| Compound | Symmetry | Case | Method | Remark | Result |
|---|---|---|---|---|---|
| rhombohedral K2HgUCl6 | R3, no. 146 | - | r2SCAN+U | - | magnitude of the spin contribution to the uranium magnetic moment in the presence of SOC 1.75 μB; total spin magnetic moment with spin-orbit coupling 1.89 μB per formula unit |
| YbCN2 | Pnma | - | r2SCAN | - | average partial charge on ytterbium by Bader partitioning 1.66 e; average partial charge on carbon by Bader partitioning 1.64 e; average partial charge on nitrogen by Bader partitioning -1.65 e |
| orthorhombic SiSe | Cmc2_1, no. 36 | - | r2SCAN+rVV10 | - | nearest-neighbour bond length d(Si–Se) 2.30 Å |
| monoclinic LiAgHfTe3 | P2_1/m, no. 11 | - | r2SCAN+rVV10 | - | energy above the convex hull 39 meV/atom; cohesive energy 3.93 eV atom⁻¹; density 7.00 g/cm^3; spin-orbit-corrected formation energy per atom -0.760 eV atom⁻¹ |
| monoclinic ScGaO3 | C2/m, no. 12 | - | HSE06 | - | calculated VBM–CBM gap 3.9 eV |
| monoclinic MgPSe2S | C2/m, no. 12 | at a temperature of 300 K | r2SCAN+rVV10 | - | median group speed of heat-carrying modes in the direction of best heat conduction 2.6 km/s; median lifetime of heat-carrying phonons along the direction of highest thermal conductivity 19 ps |
| rhombohedral Ta2Cr3Al | R-3m, no. 166 | - | r2SCAN | - | closest Cr–Cr contact distance 2.41 Å; nearest-neighbour bond length d(Cr–Al) 2.51 Å; nearest-neighbour bond length d(Ta–Al) 2.84 Å |
| NASICON-type RbSn2(PO4)3 | - | Cl-for-O substitution, 18f site at (0.09, 0.86, 0.7), most favorable growth conditions for the defect | r2SCAN with HSE06 band edges | - | energy of formation for net charge +1 with the electron chemical potential at the VBM -1.43 eV; energy of formation for net charge 0 with the electron chemical potential at the VBM 3.29 eV; energy of formation for net charge -1 with the electron chemical potential at the VBM 7.68 eV |
| tetragonal Li2Ce2O2TeSe | P4mm, no. 99 | - | r2SCAN | - | NV (300 K) 6.5e+20 per cm³; E(VB) − E(VB−1) in the spin channel of the valence-band maximum 0.08 eV; separation of the valence-band edges of the two spin channels 1.61 eV |
| MnPd3 | Pm-3m | on the lattice of MnNi3 | PBEsol+DMFT | - | calculated VBM–CBM gap 0.0 eV |
| rhombohedral RbAg2BiBr6 | R3, no. 146 | - | r2SCAN+rVV10 | - | per-atom electron population of the occupied Bi(6p) states 2.0; per-atom electron population of the occupied Br(4p) states 5.5; centroid of the occupied Br 4p PDOS (E_VBM = 0) -2.52 eV |
| rhombohedral Rb2V3MoF12 | R-3m, no. 166 | - | HSE06 | - | largest sphere-integrated V moment magnitude 2.02 μB; largest sphere-integrated Mo moment magnitude 1.75 μB |
| monoclinic Ga2O3 | - | Al-for-Ga substitution next to a S-for-O substitution | PBE0 | - | association energy ((Al_Ga-S_O)•• formed from Al_Ga× + S_O••, energy cost of separating the pair) -0.11 eV; association energy ((Al_Ga-S_O)× formed from Al_Ga× + S_O×, energy cost of separating the pair) -0.18 eV |
| P63/mmc WS2(0001) on I-42m Cu2ZnGeSe4(101) | - | - | r2SCAN+rVV10 | - | interfacial work of separation 0.240 J/m2; minimum atom–atom distance between film and substrate 3.32 Å; interface dipole 0.0278 eV |
| monoclinic RhSeF | C2/m, no. 12 | at a temperature of 600 K | r2SCAN+rVV10 | - | upper cut-off frequency enclosing 50% of the integrated spectral thermal conductivity κ(ω) 72 cm⁻¹; upper cut-off frequency enclosing 90% of the integrated spectral thermal conductivity κ(ω) 145 cm⁻¹ |
| tetragonal Zr2Pd9Zn | P4/mmm, no. 123 | - | r2SCAN | - | Bader volume averaged over Zr sites 12.3 Å^3; Bader volume averaged over Pd sites 16.7 Å^3; Bader volume averaged over Zn sites 11.8 Å^3 |
| monoclinic CuSi2P3 | Cc, no. 9 | at a temperature of 300 K | r2SCAN | - | upper cut-off frequency enclosing 50% of the integrated spectral thermal conductivity κ(ω) 49 cm⁻¹; upper cut-off frequency enclosing 90% of the integrated spectral thermal conductivity κ(ω) 119 cm⁻¹ |
| Mg2CuAu4 | I4/mmm | - | r2SCAN | - | 3d-projected local density of states at the Fermi level per eV per copper atom 0.087; 5d-projected local density of states at the Fermi level per eV per gold atom 0.085 |
| triclinic C21H16FN | P-1, no. 2 | - | r2SCAN+rVV10 | - | Bader volume averaged over C sites 10.8 Å^3; Bader volume averaged over H sites 6.6 Å^3; Bader volume averaged over N sites 10.6 Å^3; Bader volume averaged over F sites 15.4 Å^3 |
| cubic Ca6TiO8 | Fm-3m, no. 225 | - | HSE06 | - | cell volume per atom 14 Å³/atom |
| Ga2SbBi | P-4m2 | - | PBEsol | - | cell volume per atom 30 Å³/atom |
| V5Mo2 | C2/m | (100) surface, 9.0 Å film | vdW-DF2 | - | work function φ 4.2 eV |
| MoSi2(110)/1L ZrSe3 junction | - | - | r2SCAN+rVV10 | the sheet didn't stay whole | work of adhesion W_adh for rigid separation 1.49 J/m2; interlayer distance 2.66 Å; contact work function 4.19 eV; vacuum level (VL) shift due to the added sheet 0.792 eV |
| rock-salt ScS | Fm-3m, no. 225 | uniaxial strain ε = +3.6% along [110] | LDA | - | lowest zone-centre optic mode frequency (negative when imaginary) 322.8 cm⁻¹ |